Crystal & Symmetry & Functional & Result \\
\hline
C$_{21}$H$_{30}$CuF$_6$Sb & R3 & r2SCAN+rVV10 & pressure coefficient of the band gap dE_g/dP -92.0 meV/GPa; calculated bandgap volume deformation potential α$_V$ 1.29 eV; calculated volume deformation potential of the minimum direct band gap 1.24 eV; bulk modulus of elasticity 14.0 GPa \\
CaRuF$_6$ & R$\bar{3}$ & r²SCAN & pressure coefficient of the band gap dE_g/dP 0.0 meV/GPa; calculated bandgap volume deformation potential α$_V$ 0.00 eV; calculated volume deformation potential of the minimum direct band gap 0.09 eV; logarithmic derivative of the magnetic moment with respect to volume 0.01; bulk modulus of elasticity 10.1 GPa \\